{"compound": "orthorhombic K2Na2PdSe4", "space_group": "#65", "method": "r2SCAN+rVV10", "unit cell volume [Å³]": 468.7, "number of atoms in the cell": 18, "volume per atom [Å³]": 26.04}
{"compound": "orthorhombic Ir3Si4", "space_group": "#62", "method": "r²SCAN", "unit cell volume [Å³]": 408.5, "number of atoms in the cell": 28}
{"compound": "hexagonal PdNiP", "space_group": "#189", "method": "PBEsol", "unit cell volume (Z = 3) [Å³]": 110.2, "volume per atom [Å³]": 12.24}
{"compound": "K2BaCd2O4", "space_group": "C2/m", "method": "r²SCAN", "unit cell volume [Å³]": 357.5, "number of atoms in the cell": 18, "volume per atom [Å³]": 19.86}